Calculated properties

## chromium germanium telluride in No. 148
r2SCAN+rVV10 results
m*<sub>DOS</sub>,e: 0.94 m_0
effective electron mass m<sub>n</sub>* in the direction of lowest mass: 0.35 m_0
maximum directional electron effective mass: 0.79 m_0
splitting between the lowest and next conduction bands at the conduction band minimum: 0.77 eV
valence-band DOS effective mass: 1.82 m_0
effective hole mass m<sub>h</sub>* along the direction of smallest mass: 0.44 m_0

## titanium disulfide in No. 194, two-dimensional crystal, 2 layers
rev-vdW-DF2 results
cleaving energy: 0.38 J/m²

## Zn4SCl6 in F-43m
r2SCAN+rVV10 results
volume: 26.6 Å³ per atom

## PtAg4AlO2 in P-3m1
r2SCAN results
formation energy: -1.09 eV per atom

## Na<sub>2</sub>SiBrI<sub>5</sub> in No. 107
r2SCAN results
remark: doubtful
harmonic mean of the directional hole effective masses: 0.975 m_0

## TlCa<sub>2</sub>TaO<sub>6</sub> in No. 14
r2SCAN+rVV10 results
calculated electronic band gap: 2.85 eV

## lanthanum oxychloride in No. 129
PBEsol results
remark: doubtful
harmonic mean of the directional hole effective masses: 1.000 m_0

## SrMoO4 in P-4
r2SCAN results
calculated electronic band gap: 4.11 eV